| Formula | Space group | Method | Result |
|---|---|---|---|
| Rb4KH5 | R-3m | HSE06 hybrid DFT | unit cell volume (hexagonal axes) 790.8 Å³; number of formula units Z 3; volume per atom 26.36 Å³ |
| MnFePtPd9 | P3m1 | MACE-MPA-0 (machine-learned potential) | unit cell volume 182.6 Å³; number of formula units Z 1 |
| Ca2Ga7Ge | P-4m2 | r2SCAN meta-GGA | cell volume V (Z = 1) 201.6 Å³ |
| CdZn2Se3 | Cc | PET-MAD-S 1.6 (machine-learned potential) | unit cell volume (24 atoms) 590.2 Å³ |
| ScAlO3 | C2/m | SevenNet-0 (machine-learned potential) | unit cell volume 213.0 Å³; number of formula units Z 4 |
| In4AsP3 | I-42m | HSE06 hybrid DFT | unit-cell volume (16 atoms) 421.9 Å³ |
| Pt7ZnSi2 | I4/mmm | r2SCAN meta-GGA | volume of the conventional unit cell (Z = 2) 304.2 Å³; volume per atom 15.21 Å³ |
| Fr2PdSb | Amm2 | r2SCAN meta-GGA | unit cell volume 698.6 Å³; number of atoms in the cell 16 |
| Cu2HgGeTe4 | Aem2 | PET-MAD-S 1.6 (machine-learned potential) | cell volume 930.4 Å³; number of atoms in the cell 32; volume per atom 29.07 Å³ |
| KSnVCl6 | P312 | r²SCAN+U+rVV10 | unit-cell volume (9 atoms) 258.9 Å³; volume per atom 28.77 Å³ |
| MgScB4 | Pmmm | SevenNet-0 (machine-learned potential) | unit-cell volume (6 atoms) 59.20 Å³ |
| CoNiSi2 | P21 | r2SCAN meta-GGA | conventional cell volume (Z = 2) 86.07 Å³ |
| CsBaP | Pnma | r²SCAN+rVV10 | unit cell volume 455.2 Å³; number of formula units Z 4 |
| C4H3NO3 | P21/c | r²SCAN+rVV10 | unit cell volume 416.2 Å³; number of atoms in the cell 44; volume per atom 9.460 Å³ |
| Hg2SnSe4 | I-4 | r2SCAN meta-GGA | volume of the conventional unit cell (Z = 2) 406.1 Å³ |
| Y2GaInN4 | Cm | DFT (PBE) | unit-cell volume 215.9 Å³; number of formula units Z 2; volume per atom 13.49 Å³ |
| MgMo2O7 | Pa-3 | r2SCAN meta-GGA | unit-cell volume 713.2 Å³; number of atoms in the cell 40 |
| Co4NiAu | P4/mmm | DFT (PBEsol) | unit cell volume 69.76 Å³; number of formula units Z 1 |
| Ta3Ti3In2 | I4mm | r²SCAN+rVV10+SOC | volume of the conventional unit cell 290.4 Å³; number of formula units Z 2 |
| 2H-SiGe | - | DFT (PBE) | conventional cell volume (4 atoms) 87.42 Å³; volume per atom 21.86 Å³ |
| Ti4O5 | I4/m | HSE06 hybrid DFT | cell volume V (18 atoms) 177.9 Å³ |
| Li3IrAl4 | R3m | r2SCAN meta-GGA | volume of the unit cell (hexagonal axes, 24 atoms) 348.0 Å³ |
| CaCu2SiS4 | I-42m | DFT (PBEsol) | unit cell volume 306.3 Å³; number of atoms in the cell 16; volume per atom 19.14 Å³ |
| NiPt | C2/m | r2SCAN meta-GGA | volume of the conventional unit cell 105.0 Å³; number of atoms in the cell 8 |